Crystal; Space group; Case; Functional; Result
Pd-Pt-In compound Pd2PtIn3; P-3m1; -; r²SCAN; "density of states within about 0.4 eV of the Fermi level 0.322 states/eV per atom; highest zone-centre vibration of the computed cell 152.1 cm⁻¹; energy of mixing from PdIn and PtIn in the Pm-3m structure -19.20 meV/atom"
Pb3Au2Zn2P4; P-3m1; +2.4% shear strain between [11-20] and [0001]; r²SCAN; "density of states within about 0.4 eV of the Fermi level 0.179 states/eV per atom; energy relative to the unstrained cell 1.186 meV/atom; shear stress 0.724 GPa"
Ta3WS7Se; Cm; substitutional I on the S site (site 6 of 7), sublattice concentration 1/21; rev-vdW-DF2; density of states within about 0.4 eV of the Fermi level 0.488 states/eV per atom
La6Pd6Ag6Al11Ga; Cmm2; -; SOGGA; density of states within about 0.4 eV of the Fermi level 0.667 states/eV per atom
SrPt2GaAl; I-4m2; Ni substituting for Pt, 1 in 10; LDA; density of states within about 0.4 eV of the Fermi level 0.479 states/eV per atom
V-Ir compound VIr7; Fm-3m; neutral missing vanadium atom, 32-atom simulation cell; HSE; density of states within about 0.4 eV of the Fermi level 0.635 states/eV per atom
hafnium platinum telluride HfPtTe4; P1; -; r2SCAN+D3(BJ); density of states within about 0.4 eV of the Fermi level 0.202 states/eV per atom
Hf-Ru-Ni compound Hf3Ru2Ni; P4/mmm; -; GGA-PBEsol; density of states within about 0.4 eV of the Fermi level 0.627 states/eV per atom
HfZrS2Te2; C2/m; -; rev-vdW-DF2; density of states within about 0.4 eV of the Fermi level 0.325 states/eV per atom
Ti-Co-Cu compound Ti6Co5Cu; Immm; -; GGA-PBEsol; "density of states within about 0.4 eV of the Fermi level 1.116 states/eV per atom; spin polarisation near the Fermi level 12.10 %; largest spin moment on one atom 0.778 μB"
δ-vanadium(III) nitride; -; -; r²SCAN; "density of states within about 0.4 eV of the Fermi level 0.843 states/eV per atom; highest zone-centre vibration of the computed cell 545.6 cm⁻¹"
SnGe2Si5; P3m1; -; GFN1-xTB (tight binding); density of states within about 0.4 eV of the Fermi level 0.162 states/eV per atom
Hf4Zn2Cd5; P2/m; -; r2SCAN+SOC; density of states within about 0.4 eV of the Fermi level 0.708 states/eV per atom
ZrCuGeAs; P4/nmm; -; r2SCAN+D3(BJ); density of states within about 0.4 eV of the Fermi level 0.170 states/eV per atom
Ga2Al4N3As3; Cm; -; r²SCAN; density of states within about 0.4 eV of the Fermi level 0.043 states/eV per atom
Y-Rh-Cu compound Y2Rh3Cu; R-3m; -; optB88-vdW; density of states within about 0.4 eV of the Fermi level 0.733 states/eV per atom